First-principles data

We ran r²SCAN shifted to the HSE06 gap on orthorhombic GaCu2AcS4 [I222] and found that its refractive index at long wavelengths is 2.58, its electronic permittivity is 6.64, its refractive index at 589 nm is 2.78, its birefringence at long wavelengths is 0.075, its birefringence at 589 nm is 0.097 and its onset of direct absorption at 1 per μm is 2.49 eV. When the (20-3) surface of Hf3Pd3Al2 [C2/m] is calculated with r2SCAN, the work function is 4.00 eV. When Ti2MoAl3 [Cmmm] is calculated with PBEsol, the calculated band gap is 0.00 eV. We ran r2SCAN on cubic Rh2MgSi [Fm-3m] and found that its plasma frequency is 4.72 eV, its rms Fermi velocity is 7.03 ×10⁵ m/s and its resistivity times mean free path is 17.7 ×10⁻¹⁶ Ω m². We ran r2SCAN on Ba2Sr3Pd [Cmcm] and found that its volume is 48.5 Å³ per atom. We ran r²SCAN+rVV10 on a rhombohedral CaSnF6(01-12)/cubic ZnSe(110) junction and found that its work of separation is 0.419 J/m², its shortest distance across is 2.12 Å and its interface dipole is -0.815 eV. We ran r2SCAN on the 119Sn Mössbauer spectrum of orthorhombic SnNb4Ti [Cmmm] and found that its isomer shift against CaSnO3 or SnO2 (Sn) is 1.52 mm/s, its quadrupole splitting (Sn) is -0.33 mm/s, its field gradient Vzz (Sn) is 3.52 ×10²¹ V/m² and its field gradient's asymmetry (Sn) is 0.94. When trigonal ordered Cs0.5K0.5AuTe [P-3m1] is calculated with r²SCAN+rVV10, the absorption of a small sphere in water (400 to 700 nm) is 6.4 μm²/μm³ and the absorption of a small sphere in water (700 to 1350 nm) is 4.8 μm²/μm³. We ran r2SCAN on triclinic Al3Ag2 [P1] and found that its permittivity at 633 nm (ε1) is -23 and its permittivity at 633 nm (ε2) is 20. When orthorhombic CuIr3Hf4 [Pmm2] is calculated with r2SCAN, the density of states within about 0.4 eV of the Fermi level is 0.570 states/eV per atom. When Ca4BiAsN [Cmcm] is calculated with r²SCAN+rVV10, the energy of formation is -1.16 eV per atom. We ran r²SCAN+rVV10 on orthorhombic ThCeKTe6 [Amm2] and found that its electrons per atom (filled shells, Th 5f) is 0.6, its band centre from the Fermi level (filled shells, Th 5f) is -1.48 eV, its electrons per atom (filled shells, Te 5s) is 1.8, its band centre from the Fermi level (filled shells, Te 5s) is -10.62 eV, its electrons per atom (filled shells, Te 5p) is 4.3 and its band centre from the Fermi level (filled shells, Te 5p) is -2.16 eV. When Tl2CaUSe4 [P2/m] is calculated with r²SCAN+rVV10 shifted to the HSE06 gap, the calculated onset above band gap is 0.94 eV, the onset of direct absorption at 10 per μm is 2.98 eV, the direct absorption at 589 nm is 0.0068 per μm and the efficiency of an ideal solar cell 0.5 μm thick by direct absorption is 8.4 %. When the Mg0.6Si0.4O1.2N0.13/4H-SiC insulator-semiconductor interface is calculated with r2SCAN (remark: a learned potential made the glass), the insulator density is 2.725 g/cm³ and the insulator's optical permittivity is 2.646. We ran r2SCAN on orthorhombic Zn5Rh6Hf [Cmmm] and found that its permittivity at 633 nm (ε1) is 0.65 and its permittivity at 633 nm (ε2) is 17. We ran r2SCAN on cubic LaB6 [Pm-3m] and found that its permittivity at 633 nm (ε1) is 3.2 and its permittivity at 633 nm (ε2) is 1.3. When monoclinic BaSbBr [P2_1/m] (at 300 K) is calculated with r²SCAN+rVV10, the frequency below which heat is carried in 100 nm grains (50%) is 61 cm-1 and the frequency below which heat is carried in 100 nm grains (90%) is 103 cm-1. When B 1s core electrons in AlB2-type VB2 (reference: ZrB2, in space group 191) is calculated with r2SCAN, the binding energy from the Fermi level is 188.24 eV, the binding energy shift is 0.34 eV, the initial state part of the shift is 0.35 eV and the screening part of the shift is -0.01 eV. We ran r²SCAN+rVV10 with HSE06 band edges on a Ni substitutional on Mg (Ni_Mg) in cubic ordered Mg0.75Hg0.25Te [P-43m] (in the growth that favours it most) and found that its formation energy with Fermi level at valence band top (charge +3) is 1.13 eV, its formation energy with Fermi level at valence band top (charge +2) is 0.97 eV, its formation energy with Fermi level at valence band top (charge +1) is 0.63 eV, its formation energy with Fermi level at valence band top (charge 0) is 0.91 eV, its formation energy with Fermi level at valence band top (charge -1) is 2.46 eV and its formation energy with Fermi level at valence band top (charge -2) is 4.95 eV. When monoclinic Ba3As4O [P2_1/c] is calculated with r²SCAN+rVV10, the mean electron mass is 0.87 electron masses. When Tl2CoNp3O12 [P-1] is calculated with r²SCAN+U, the mean Bader basin volume (Tl) is 35.1 Å³, the mean Bader basin volume (Co) is 7.8 Å³, the mean Bader basin volume (Np) is 14.1 Å³ and the mean Bader basin volume (O) is 15.6 Å³. When orthorhombic Y7SiS5 [Cmcm] is calculated with r2SCAN, the states at the Fermi level per eV per atom of its element (Y 4d) is 0.76, the states at the Fermi level per eV per atom of its element (Si 3p) is 0.094 and the states at the Fermi level per eV per atom of its element (S 3p) is 0.061. We ran r2SCAN on the neutral Mo vacancy (V_Mo) (site 3 of 3) in tetragonal ordered W0.5Mo1.5N [P-4m2] (24-atom cell) and found that its mean outward shift of the defect site's first shell of neighbours is -0.026 Å and its largest shift of a host atom is 0.170 Å. When the neutral Ge vacancy (V_Ge) (site 1 of 4) in orthorhombic ordered Ge0.625Si0.375 [Amm2] (48-atom cell) is calculated with r2SCAN, the mean outward shift of the defect site's first shell of neighbours is -0.235 Å and the largest shift of a host atom is 0.393 Å.